Task: estimate the r2SCAN+rVV10 with HSE06 band edges result for V_Se in SbAs₃Se₆ [P2₁/m, No. 11] (2e site at (0.98, 0.25, 0.63), most favorable growth conditions for the defect) (remark: further charges may be stable).
Answer: E_form at the VBM (q = +2) 0.21 eV, E_form at the VBM (q = +1) 0.95 eV and E_form at the VBM (q = 0) 1.28 eV

Task: estimate the MVS result for IrAgCu2 [P4/mmm] (at 2.5 GPa).
Answer: density of electronic states g(E) within roughly 0.2 eV on either side of the Fermi level 0.816 states/eV per atom and mean magnitude of the group velocity on the Fermi surface 3.736 10⁵ m/s